Simulation summary

Formula	Symmetry	Case	Method	Result
ZnPt3Sr4	Pmm2	-	r²SCAN	bare intraband plasma frequency ħω_p 3.26 eV; unscreened plasma energy (minimum over polarisation directions) 1.90 eV; position of the lowest plasmon resonance 7.09 eV; solar absorptance of an opaque sample 52 %; fraction of daylight transmitted by a 10-nm-thick film 34 %; energy width ΔE of the hyperbolic window 0.00 eV
alpha-IrV	-	(021) face	r²SCAN	E_surf 2.77 J/m²
Ag3Pt	P4/mmm	-	r²SCAN	C13 117.1 GPa; C33 157.8 GPa; C44 53.00 GPa; Poisson's ratio (Voigt–Reuss–Hill average) 0.370; polycrystalline longitudinal elastic wave velocity vl 3.784 km/s; polycrystalline transverse sound velocity 1.719 km/s
Co3NiMn4	Im-3m	-	HSEsol	computed band gap Eg 0.00 eV